{"formula": "BaCuP2", "sg": "Cmcm", "xc": "r2SCAN", "states at the Fermi level per eV per atom of its element (Ba 5d)": 0.10, "states at the Fermi level per eV per atom of its element (Cu 3d)": 0.15, "states at the Fermi level per eV per atom of its element (P 3p)": 0.35}
{"formula": "HfFeCoSn", "sg": "No. 216", "xc": "r2SCAN", "states at the Fermi level per eV per atom of its element (Hf 5d)": 0.21, "states at the Fermi level per eV per atom of its element (Fe 3d)": 0.41, "states at the Fermi level per eV per atom of its element (Co 3d)": 0.34, "states at the Fermi level per eV per atom of its element (Sn 5s)": 0.008, "states at the Fermi level per eV per atom of its element (Sn 5p)": 0.12}
{"formula": "Sn6AsTe3Se2", "sg": "No. 12", "xc": "r2SCAN+rVV10", "states at the Fermi level per eV per atom of its element (Se 4p)": 0.24}
{"formula": "TaNiAu2", "sg": "No. 99", "xc": "r2SCAN", "states at the Fermi level per eV per atom of its element (Ta 5d)": 0.98, "states at the Fermi level per eV per atom of its element (Ni 3d)": 0.68, "states at the Fermi level per eV per atom of its element (Au 5d)": 0.12}
{"formula": "MgZr2Ni", "sg": "P4mm", "xc": "r2SCAN", "states at the Fermi level per eV per atom of its element (Zr 4d)": 0.73, "states at the Fermi level per eV per atom of its element (Ni 3d)": 0.45}
{"formula": "TcIr", "sg": "No. 187", "xc": "r2SCAN", "states at the Fermi level per eV per atom of its element (Tc 4d)": 0.79, "states at the Fermi level per eV per atom of its element (Ir 5d)": 0.51}
{"formula": "Sr3Al2HfO9", "sg": "No. 164", "xc": "r2SCAN", "states at the Fermi level per eV per atom of its element (Sr 4d)": 0.035, "states at the Fermi level per eV per atom of its element (Al 3p)": 0.006, "states at the Fermi level per eV per atom of its element (Hf 5d)": 0.017, "states at the Fermi level per eV per atom of its element (O 2p)": 0.52}
{"formula": "PdPt7Bi2Sb2", "sg": "No. 139", "xc": "r2SCAN", "states at the Fermi level per eV per atom of its element (Pd 4d)": 0.99, "states at the Fermi level per eV per atom of its element (Pt 5d)": 0.49, "states at the Fermi level per eV per atom of its element (Bi 6s)": 0.049, "states at the Fermi level per eV per atom of its element (Bi 6p)": 0.44, "states at the Fermi level per eV per atom of its element (Sb 5s)": 0.045, "states at the Fermi level per eV per atom of its element (Sb 5p)": 0.42}
{"formula": "CaNi2In2", "sg": "No. 12", "xc": "r2SCAN", "states at the Fermi level per eV per atom of its element (Ca 3d)": 0.25, "states at the Fermi level per eV per atom of its element (Ni 3d)": 0.69, "states at the Fermi level per eV per atom of its element (In 5s)": 0.081, "states at the Fermi level per eV per atom of its element (In 5p)": 0.43}
{"formula": "Hf3NiRu2GaAl2", "sg": "No. 38", "xc": "r2SCAN", "states at the Fermi level per eV per atom of its element (Hf 5d)": 0.57, "states at the Fermi level per eV per atom of its element (Ni 3d)": 0.48, "states at the Fermi level per eV per atom of its element (Ru 4d)": 0.50, "states at the Fermi level per eV per atom of its element (Ga 4s)": 0.018, "states at the Fermi level per eV per atom of its element (Ga 4p)": 0.40, "states at the Fermi level per eV per atom of its element (Al 3p)": 0.44}
{"formula": "Mg2NiRuGe2", "sg": "No. 72", "xc": "r2SCAN", "states at the Fermi level per eV per atom of its element (Ni 3d)": 0.55, "states at the Fermi level per eV per atom of its element (Ru 4d)": 0.50, "states at the Fermi level per eV per atom of its element (Ge 4s)": 0.026, "states at the Fermi level per eV per atom of its element (Ge 4p)": 0.39}
{"formula": "MoNi12Cu3", "sg": "No. 123", "xc": "r2SCAN", "states at the Fermi level per eV per atom of its element (Mo 4d)": 0.94, "states at the Fermi level per eV per atom of its element (Ni 3d)": 0.78, "states at the Fermi level per eV per atom of its element (Cu 3d)": 0.27}